First-principles data

We ran PBEsol+DMFT on VSeTe in P3̄m1, no. 164 (on the lattice of MoSeTe) and found that its electronic heat capacity coefficient γ is 18.369 mJ/(mol K²).

When intermetallic Mg₂Pd₂Ga in C2/c, no. 15 is calculated with r2SCAN, the energy above hull is 38 meV/atom, the cohesive energy is 3.50 eV/atom, the states at Fermi level is 0.31 per eV per atom, the unenhanced Sommerfeld coefficient is 3.65 mJ/(mol K²) and the density is 6.38 g/cm³.

We ran r2SCAN on MgTiCoPt in F-43m and found that its energy above hull is 37 meV/atom, its cohesive energy is 4.82 eV/atom, its states at Fermi level is 0.33 per eV per atom, its unenhanced Sommerfeld coefficient is 3.12 mJ/(mol K²), its density is 9.30 g/cm³ and its formation energy with spin-orbit coupling is -0.618 eV/atom.

When intermetallic Ni₆ZnSn in P6̄m2, no. 187 is calculated with PBEsol+DMFT, the electronic heat capacity coefficient γ is 51.960 mJ/(mol K²).

We ran r²SCAN+U+rVV10 on the manganese molybdenum oxide MnMo₂O₈ in P1̄, no. 2 and found that its vibrational entropy (50 K) is 13 J/(mol K), its vibrational entropy (100 K) is 46 J/(mol K), its vibrational entropy (200 K) is 123 J/(mol K), its vibrational entropy (298 K) is 191 J/(mol K), its vibrational entropy (600 K) is 348 J/(mol K) and its vibrational entropy (1000 K) is 478 J/(mol K).

When the scandium indium gallium nitride Sc₃In₂GaN₆ in P2/m, no. 10 is calculated with PBEsol, the lowest optical phonon at the zone centre (negative if imaginary) is 89.70 cm⁻¹, the mean linear thermal expansion coefficient at 300 K is 10.73 10⁻⁶/K, the mean Grüneisen parameter at 300 K is 2.163, the heat capacity at constant pressure at 300 K is 247.4 J/(mol K) and the entropy at 298.15 K is 246.6 J/(mol K).

When VGa12Al6 in R-3 is calculated with r2SCAN, the energy above hull is 75 meV/atom, the cohesive energy is 3.17 eV/atom, the states at Fermi level is 0.26 per eV per atom, the unenhanced Sommerfeld coefficient is 11.8 mJ/(mol K²) and the density is 5.24 g/cm³.

We ran r2SCAN on amorphous Fe57B20Hf13Co10 (remark: a learned potential made the glass) and found that its vibrational entropy at 300 K is 3.21 k_B per atom and its zero-point energy is 46.8 meV/atom.

We ran r2SCAN on intermetallic CrCoRu₂ in P4/mmm, no. 123 and found that its energy above hull is 128 meV/atom, its cohesive energy is 5.07 eV/atom, its states at Fermi level is 0.90 per eV per atom, its unenhanced Sommerfeld coefficient is 8.52 mJ/(mol K²) and its density is 10.16 g/cm³.

When Mn₆CN₂ in P3̄1m, no. 162 (at 10 GPa) is calculated with PBEsol+DMFT, the electronic heat capacity coefficient γ is 102.33 mJ/(mol K²).

When the copper chromium oxide CuCr₄O₁₂ in C2, no. 5 is calculated with r²SCAN+U, the energy above hull is 93 meV/atom, the states at Fermi level is 0.17 per eV per atom, the unenhanced Sommerfeld coefficient is 7.0 mJ/(mol K²) and the density is 3.30 g/cm³.

We ran r2SCAN on intermetallic Y₂Rh₃ZnGa₄ in P4̄m2, no. 115 and found that its energy above hull is 78 meV/atom, its cohesive energy is 4.49 eV/atom, its states at Fermi level is 0.56 per eV per atom, its unenhanced Sommerfeld coefficient is 13.2 mJ/(mol K²) and its density is 7.79 g/cm³.